{"formula": "LiYF4(101)–In(101) interface", "xc": "r2SCAN+rVV10", "remark": "this method failed a lab check: a work of adhesion's change between two substrates", "work of separation [J/m²]": 0.290, "W_ad (capped at 2γ_metal) [J/m²]": 0.294, "Young's contact angle [°]": 116}
{"formula": "P-62m Pd2Si(11-21) on F-43m AlSb(110)", "xc": "r2SCAN+rVV10", "remark": "this method failed a lab check: work of separation", "work of separation [J/m²]": 1.40}
{"formula": "As2Te3(100) on top of BaAgSb(0001)", "xc": "r2SCAN+rVV10", "work of separation [J/m²]": 0.590, "minimum distance across the interface d_min [Å]": 3.37, "interfacial dipole [eV]": 2.78}
{"formula": "MnPt(110) on top of Nd2O2Te(102)", "xc": "r2SCAN+rVV10", "remark": "this method failed a lab check: work of separation", "work of separation [J/m²]": 1.35}
{"formula": "β-gallia-structured Al2O3(100)–Cu3Au(111) interface", "xc": "r2SCAN+rVV10", "remark": "this method failed a lab check: a work of adhesion's change between two substrates", "work of separation [J/m²]": 0.58, "W_ad (capped at 2γ_metal) [J/m²]": 0.58, "Young's contact angle [°]": 130}
{"formula": "RbHoO2(0001) on top of InBr(010), fit 2", "xc": "r2SCAN+rVV10", "work of separation [J/m²]": 0.208, "minimum distance across the interface d_min [Å]": 3.62, "interfacial dipole [eV]": -1.76}
{"formula": "YAlO3(100)–W(110) interface", "xc": "r2SCAN+rVV10", "remark": "this method failed a lab check: a work of adhesion's change between two substrates", "work of separation [J/m²]": 1.79, "W_ad (capped at 2γ_metal) [J/m²]": 1.79, "Young's contact angle [°]": 123}
{"formula": "Ca2SnO4(010) on top of NbO2(100)", "xc": "r2SCAN+rVV10", "work of separation [J/m²]": 1.92, "minimum distance across the interface d_min [Å]": 1.94, "interfacial dipole [eV]": -2.11}
{"formula": "AgCoO2(0001) on top of hexagonal BN(0001)", "xc": "r2SCAN+rVV10", "work of separation [J/m²]": 0.54, "minimum distance across the interface d_min [Å]": 2.56, "interfacial dipole [eV]": 1.42}
{"formula": "PtSn2(111) on top of VB(001)", "xc": "r2SCAN+rVV10", "work of separation [J/m²]": 2.35, "minimum distance across the interface d_min [Å]": 2.29, "contact potential difference Φ(PtSn2) − Φ(VB) [eV]": 0.265}
{"formula": "Fm-3m CaS(100) on P-3m1 MgAl2C2(0001)", "xc": "r2SCAN+rVV10", "work of separation [J/m²]": 0.658, "minimum distance across the interface d_min [Å]": 2.50, "interfacial dipole [eV]": -0.897}
{"formula": "W-ended WC(0001)–TiN(001) interface", "xc": "r2SCAN+rVV10", "work of separation [J/m²]": 2.56, "W_ad (capped at 2γ_metal) [J/m²]": 2.56, "Young's contact angle [°]": 64, "vertical distance across the interface [Å]": 2.26}
{"formula": "P-3m1 HfTe2(0001) on P-4m2 InGaAs2(112) [zincblende (110)]", "xc": "r2SCAN+rVV10", "remark": "this method failed a lab check: work of separation", "work of separation [J/m²]": 0.249}
{"formula": "Cu2ZnGeSe4(001) on top of Cu2ZnSnS4(001), fit 2", "xc": "r2SCAN+rVV10", "work of separation [J/m²]": 1.16, "minimum distance across the interface d_min [Å]": 2.19, "interfacial dipole [eV]": -0.163}
{"formula": "PtCoO2(0001) on top of Y6WO12(10-11)", "xc": "r2SCAN+rVV10", "remark": "this method failed a lab check: work of separation", "work of separation [J/m²]": 2.48}
{"formula": "rhombohedral CuAlO2(01-12) on top of InP(110)", "xc": "r2SCAN+rVV10", "work of separation [J/m²]": 0.883, "minimum distance across the interface d_min [Å]": 2.43, "interfacial dipole [eV]": -0.525}
{"formula": "PrScO3(001) on top of TlF(001)", "xc": "r2SCAN+rVV10", "work of separation [J/m²]": 1.32, "minimum distance across the interface d_min [Å]": 2.11, "interfacial dipole [eV]": 0.27}
{"formula": "hexagonal La(0001) on top of ZnGeAs2(101)", "xc": "r2SCAN+rVV10", "remark": "this method failed a lab check: work of separation", "work of separation [J/m²]": 2.17}
{"formula": "monoclinic Al2O3(100) on top of GaAs(100)", "xc": "r2SCAN+rVV10", "work of separation [J/m²]": 0.468, "minimum distance across the interface d_min [Å]": 2.18, "interfacial dipole [eV]": -0.877}
{"formula": "Pm-3m TbZn(100) on I41/amd YSi2(001)", "xc": "r2SCAN+rVV10", "work of separation [J/m²]": 2.87, "minimum distance across the interface d_min [Å]": 2.67, "contact potential difference Φ(TbZn) − Φ(YSi2) [eV]": -1.33}
{"formula": "Bi2GeTe4(0001) on top of Bi2Se3(0001)", "xc": "r2SCAN+rVV10", "work of separation [J/m²]": 0.31, "minimum distance across the interface d_min [Å]": 3.76}
{"formula": "ZrSi2(010) on top of CaZrO3(010)", "xc": "r2SCAN+rVV10", "remark": "this method failed a lab check: work of separation", "work of separation [J/m²]": 1.77}
{"formula": "Nb2AlC(0001) on top of CaF2(110)", "xc": "r2SCAN+rVV10", "remark": "this method failed a lab check: work of separation", "work of separation [J/m²]": 0.71}
{"formula": "P63/mmc Ti2AlC(0001) on P4/mmm TiAl(110)", "xc": "r2SCAN+rVV10", "work of separation [J/m²]": 3.58, "minimum distance across the interface d_min [Å]": 2.65, "contact potential difference Φ(Ti2AlC) − Φ(TiAl) [eV]": 0.62}